Simulation summary

At the r2SCAN+rVV10 level, C₆H₈N₁₀O₁₁ in P1̄ shows a cell volume of 681.8 Å³ and a number of formula units Z of 2.
At the PBEsol level, CaAuAs in P4/nmm shows a cell volume of 127.5 Å³ and a number of formula units Z of 2.
At the HSE06 level, CsK₂Au₃C₆ in C2/m shows a cell volume (24 atoms) of 640.2 Å³.
At the r²SCAN level, tungsten digermanide in P6₂22 shows a cell volume (Z = 3) of 135.6 Å³.
According to PBEsol, Mg₂Cu₃Bi in R3̄m has a cell volume (hexagonal axes, Z = 3) of 318.4 Å³.
According to r²SCAN, PbSn5Se6 in C2/m has a cell volume (24 atoms) of 662.1 Å³ and a volume per atom of 27.59 Å³.
At the r²SCAN level, Nb2WMo in Fm-3m shows a cell volume of 267.8 Å³ and a number of formula units Z of 4.
At the HSE06 level, KNaMgZnP₂ in Pmm2 shows a cell volume (6 atoms) of 133.9 Å³ and a volume per atom of 22.31 Å³.
According to MACE-MPA-0 (machine-learned potential), Cu10AlSn in P-62m has a cell volume (Z = 1) of 155.2 Å³.
According to GFN1-xTB (tight binding), Pb₃HgTe₄ in R3̄m has a cell volume (hexagonal axes) of 706.4 Å³ and a number of formula units Z of 3.
At the PBE level, Pt₂Ge in P6₃/mmc shows a cell volume (Z = 2) of 95.65 Å³.
According to r²SCAN, CsAlF4 in I41/a has a cell volume (Z = 4) of 475.7 Å³.
According to r²SCAN, Ba2Na3Se2Te2 in I4/mmm has a cell volume (Z = 2) of 589.7 Å³.
At the r2SCAN+rVV10 level, KGaSe₂ in I4/mcm shows a cell volume of 409.1 Å³ and a number of atoms in the cell of 16.
According to LDA, romarchite (tin(II) oxide) has a cell volume of 67.70 Å³ and a number of formula units Z of 2.
According to r²SCAN, HfTi₃CN₃ in Pm3̄m has a cell volume (8 atoms) of 81.92 Å³.
At the r2SCAN+U level, LiCr2TaO6 in R3 shows a cell volume (hexagonal axes) of 307.2 Å³ and a number of formula units Z of 3.
At the PET-OMAD-S (machine-learned potential) level, KNaBa₂Br₆ in R3 shows a cell volume (hexagonal axes) of 1144 Å³, a number of formula units Z of 3 and a volume per atom of 38.12 Å³.
According to PBEsol, CaLa₂FeO₆ in R3̄ has a cell volume (hexagonal axes) of 378.6 Å³ and a number of formula units Z of 3.
At the mBEEF level, seifertite (silicon(IV) oxide) shows a cell volume (12 atoms) of 91.41 Å³.
According to HSE06, MoAs₂Te₂ in P3m1 has a cell volume of 145.1 Å³ and a number of formula units Z of 1.
According to PBEsol, K₂Li₂HfTiN₄ in I4̄2m has a cell volume of 319.8 Å³ and a number of formula units Z of 2.
According to PBE, ScFe₄Si₂ in Pnnm has a cell volume of 179.8 Å³ and a number of atoms in the cell of 14.
According to r2SCAN+rVV10, Rb₆AuI₂Cl₃ in C2/m has a cell volume (Z = 2) of 964.6 Å³.
At the HSE06 level, Ba6ZrO8 in Fm-3m shows a cell volume (Z = 4) of 1241 Å³.
At the PBEsol level, W3Mo in Pm-3m shows a cell volume of 63.60 Å³, a number of formula units Z of 1 and a volume per atom of 15.90 Å³.
According to r²SCAN, Sc₂FeAl in Fm3̄m has a cell volume (Z = 4) of 297.4 Å³ and a volume per atom of 18.59 Å³.
According to PBEsol, HfCd3 in I4/mmm has a cell volume of 162.9 Å³ and a number of atoms in the cell of 8.
At the PBE level, LiMgFe₄P₄ in Cmmm shows a cell volume (20 atoms) of 257.6 Å³.
According to r²SCAN, LaYCo₈B₂ in P6/mmm has a cell volume (Z = 1) of 151.0 Å³.
At the r2SCAN+rVV10 level, C₈H₁₀N₄O₂ in P1̄ shows a cell volume (Z = 2) of 420.5 Å³ and a volume per atom of 8.760 Å³.
According to MACE-MPA-0 (machine-learned potential), NaYSSe in R3m has a cell volume (hexagonal axes, Z = 3) of 296.5 Å³.